- VTaO₄ (I4₁md): r2SCAN magnetic moment per formula unit 2.00 μB
- NbMnGe (P-62m): r2SCAN (remark: other calculations of this phase find no net moment) net magnetic moment 2.82 μB per formula unit
- Rh₇Zn (Fm-3m): r2SCAN net moment 0.00 μB/formula unit
- ZnFeCrO₄ spinel (Imma): r2SCAN+U net magnetic moment 2.00 μB per formula unit
- Hf₄ZnN₂ (P6₃/mmc): r2SCAN total spin moment per formula unit 0.00 μB
- GaFe (Pm-3m): LAK (remark: doubtful: it relaxed to a cell whose proportions differ from the given one's by over 8%) magnetic moment 2.60 μB per formula unit
- CeCoB₄ (Cmmm): PBE magnetic moment 0.00 μB per formula unit
- UAsTe (P4/nmm): SCAN+rVV10 magnetic moment 2.40 μB per formula unit
- PbGa₂O₄ (Ama2): r2SCAN net moment per formula unit 0.00 μB
- LaLu₂N₃ (P-3m1): r2SCAN total magnetic moment per formula unit 0.00 μB
- RbKCuBr₄ (P2₁/m): r2SCAN+U+rVV10 magnetic moment 0.00 μB/formula unit
- CuPN₂ (I-42d): r2SCAN net moment 0.00 μB/formula unit
- Cs₂Ba₂Te₃ (I4/mmm): r2SCAN total magnetic moment 0.00 μB/formula unit
- CuMoO4 (C2/m): r2SCAN+U total magnetic moment 0.00 μB per formula unit
- K₅CoSeO₂ (P4/mmm): PBEsol (remark: other calculations of this phase find no net moment) magnetic moment 2.00 μB per formula unit
- Cu3TaSe2S2 (Cmm2): r2SCAN magnetic moment 0.00 μB per formula unit
- YZrCo₄Sn₂ (P4/mmm): r2SCAN magnetic moment per formula unit 0.00 μB
- MnNiGa4 (P4/mmm): LDA (remark: another spin order may be lower) net moment 2.21 μB/formula unit
- Fe₂CoGa (F-43m): r2SCAN+D3 net magnetic moment 6.34 μB per formula unit
- PbCu₂(AsO₄)(OH)₃·2H₂O (P2₁/c): r2SCAN+rVV10 magnetic moment 0.00 μB/formula unit
- RbFeAsO₄ (Pna2₁): r2SCAN (remark: another spin order may be lower) magnetic moment 4.00 μB/formula unit
- Ti₆O₁₁ (C2/m): r2SCAN net moment 0.00 μB/formula unit
- BaAg (Cmcm): r2SCAN+rVV10 magnetic moment 0.00 μB/formula unit
- Tl4Mn3Cl10 (I4/mmm): r2SCAN+U+rVV10 total magnetic moment per formula unit 0.00 μB